Computed values

According to r2SCAN-L, MoW₂N₃ (R32) has a volume of the conventional unit cell (hexagonal axes) of 185.4 Å³ and a number of atoms in the cell of 18.

According to HSE06, WFeIr2 (P4/mmm) has a volume of the unit cell (Z = 1) of 53.60 Å³ and a volume per atom of 13.40 Å³.

According to PBEsol, Co₃AuN (Pm3̄m) has a unit cell volume (Z = 1) of 53.81 Å³ and a volume per atom of 10.76 Å³.

According to r²SCAN, LaMg5P4 (P-3m1) has a volume of the unit cell of 208.9 Å³ and a number of formula units Z of 1.

At the PBE level, B2 VRu (Pm3̄m) shows a conventional cell volume (2 atoms) of 27.11 Å³ and a volume per atom of 13.55 Å³.

At the r2SCAN+rVV10 level, SrNi₂As₂ (I4/mmm) shows a cell volume (Z = 2) of 178.4 Å³.

According to r2SCAN+rVV10, CsPr₂Ag₃Te₅ (Cmcm) has a unit-cell volume of 1417 Å³ and a number of atoms in the cell of 44.

According to r²SCAN, Al₃TcO₆ (P2/c) has a cell volume (Z = 4) of 363.6 Å³.

According to MACE-MPA-0 (machine-learned potential), Sc₃TaO₇ (C222₁) has a conventional cell volume of 527.0 Å³ and a number of formula units Z of 4.

At the r2SCAN+rVV10 level, Ba₂SnI₆ (C2/m) shows a unit cell volume (Z = 2) of 826.4 Å³ and a volume per atom of 45.91 Å³.

According to r²SCAN, NaBa₂H₂I₃ (I4/mmm) has a unit cell volume (16 atoms) of 505.1 Å³.

At the r²SCAN level, PbPr2O2 (I4/mmm) shows a conventional cell volume (Z = 2) of 236.6 Å³.

According to r²SCAN, Mn₂Fe₂Al₇ (C2/m) has a conventional cell volume of 306.2 Å³, a number of atoms in the cell of 22 and a volume per atom of 13.92 Å³.

According to r²SCAN, wurtzite ZnS has a cell volume (4 atoms) of 78.28 Å³ and a volume per atom of 19.57 Å³.

According to r2SCAN+rVV10, CrTcCl₆ (R3̄) has a unit-cell volume (hexagonal axes, Z = 3) of 494.9 Å³.

At the r2SCAN+rVV10 level, CoPS₄ (C2/m) shows a unit cell volume (12 atoms) of 206.2 Å³.

At the r2SCAN+U level, Li₆NiFe(CO₃)₂(PO₄)₂ (Pm) shows a volume of the conventional unit cell of 261.0 Å³ and a number of formula units Z of 1.

According to ωB97X, Cs₂ZnSiTe₄ (I4̄2m) has a unit cell volume of 615.4 Å³ and a number of formula units Z of 2.

At the PBEsol level, RuRh (Pmma) shows a unit cell volume of 53.59 Å³ and a number of formula units Z of 2.

According to r²SCAN, Yb₂PdAg₂Zn₄ (P1) has a cell volume of 160.1 Å³ and a number of formula units Z of 1.

At the r²SCAN level, SiI₄ (Pa3̄) shows a volume of the unit cell of 1857 Å³ and a number of formula units Z of 8.

At the r²SCAN level, PaHfCo₂ (P2₁/m) shows a unit-cell volume (Z = 2) of 134.6 Å³.

According to PBE, ScAuGa (P6₃mc) has a cell volume V (6 atoms) of 111.8 Å³.

At the r²SCAN level, Li₂MgTi₂N₄ (R3̄m) shows a unit cell volume (hexagonal axes) of 248.4 Å³ and a number of atoms in the cell of 27.